Computed values

HSE06 run on Mg2PbSiPAs3 [P1] finished: volume of the conventional unit cell = 203.6 Å³, number of atoms in the cell = 8, volume per atom = 25.45 Å³
r2SCAN run on Y4Zn3Ga [R-3m] finished: conventional cell volume (hexagonal axes, Z = 3) = 544.6 Å³
r²SCAN+rVV10 run on FrYCdS3 [Cmcm] finished: unit cell volume = 692.4 Å³, number of formula units Z = 4
r²SCAN+rVV10 run on V2MoSe6 [P-3m1] finished: unit cell volume (Z = 2) = 369.7 Å³
HSE06 run on SnGeO3 [R-3] finished: conventional cell volume (hexagonal axes, Z = 6) = 486.9 Å³
r²SCAN+rVV10 run on GaAl2As3 [Imm2] finished: conventional cell volume (Z = 2) = 272.1 Å³, volume per atom = 22.68 Å³
r2SCAN run on Sr2EuCu3O7 [Pmmm] finished: cell volume V = 163.7 Å³, number of formula units Z = 1
r2SCAN run on Y6GaP2Se3 [C2/m] finished: unit cell volume = 576.5 Å³, number of atoms in the cell = 24
rVV10 run on B4TeSe3S4 [P1] finished: unit cell volume = 282.0 Å³, number of formula units Z = 1, volume per atom = 23.50 Å³
HSE06+D3 run on wurtz-stannite AgCd2GaS4 finished: volume of the unit cell (Z = 2) = 363.2 Å³
PBE run on CsScHf2O6 [Amm2] finished: unit cell volume (Z = 2) = 290.5 Å³, volume per atom = 14.53 Å³
PBE run on Cs6RbPdTe2 [C2] finished: volume of the conventional unit cell = 2446 Å³, number of formula units Z = 4, volume per atom = 61.16 Å³
r²SCAN+rVV10 run on LiZn4AuSi4F30 [P1] finished: cell volume V = 434.4 Å³, number of atoms in the cell = 40, volume per atom = 10.86 Å³
PET-OMat-S (machine-learned potential) run on LaPt2GeSn [Pmm2] finished: cell volume = 215.7 Å³, number of atoms in the cell = 10, volume per atom = 21.57 Å³
PBEsol run on Zr3V [Fm-3m] finished: volume of the unit cell (Z = 4) = 318.0 Å³
r²SCAN+rVV10 run on BaAuSb2 [P4/nmm] finished: unit-cell volume = 240.9 Å³, number of atoms in the cell = 8, volume per atom = 30.11 Å³
PET-MAD-S 1.6 (machine-learned potential) run on Cs2SiF6 [Fm-3m] finished: unit cell volume (Z = 4) = 700.7 Å³
r2SCAN run on ABW-type RbAlSiO4 finished: volume of the unit cell = 429.2 Å³, number of atoms in the cell = 28
SevenNet-l3i5 (machine-learned potential) run on PtAgCu2Al6 [Cm] finished: conventional cell volume (20 atoms) = 321.2 Å³
PBEsol run on YSc4InN6 [Cm] finished: unit-cell volume = 286.3 Å³, number of formula units Z = 2, volume per atom = 11.93 Å³
PET-OMat-S (machine-learned potential) run on TaCrFe2Ir12 [Pmm2] (remark: not the ground state) finished: conventional cell volume = 228.6 Å³, number of formula units Z = 1
PBEsol run on PbCeTeO6 [Pna21] finished: conventional cell volume (Z = 4) = 539.3 Å³
r²SCAN+rVV10 run on OsSe6 [C2/m] finished: cell volume (Z = 2) = 315.4 Å³, volume per atom = 22.53 Å³
r²SCAN+U run on Rb2AgFeCl6 [Fm-3m] finished: volume of the conventional unit cell (Z = 4) = 1046 Å³, volume per atom = 26.16 Å³
r²SCAN+rVV10 run on Ba2CuO3 [Immm] finished: volume of the unit cell = 201.4 Å³, number of atoms in the cell = 12
LDA run on SbBiTeSe2 [Cm] finished: unit cell volume = 572.3 Å³, number of formula units Z = 4
SevenNet-0 (machine-learned potential) run on γ-Ge3N4 finished: conventional cell volume = 575.3 Å³, number of atoms in the cell = 56, volume per atom = 10.27 Å³
r2SCAN run on Ac3GaN [Pnma] finished: conventional cell volume (Z = 4) = 588.6 Å³
r²SCAN+D3(BJ) run on delafossite ScAgO2 finished: volume of the unit cell (hexagonal axes) = 163.4 Å³, number of atoms in the cell = 12
PBEsol run on ordered Ba1.5Sr0.5SiO4 [Amm2] finished: volume of the conventional unit cell = 372.7 Å³, number of atoms in the cell = 28
rSCAN run on Hf2MoIn [P4/mmm] finished: cell volume V = 79.45 Å³, number of atoms in the cell = 4, volume per atom = 19.86 Å³
r²SCAN+rVV10 run on SrAuSb [P63/mmc] finished: conventional cell volume = 166.1 Å³, number of atoms in the cell = 6, volume per atom = 27.68 Å³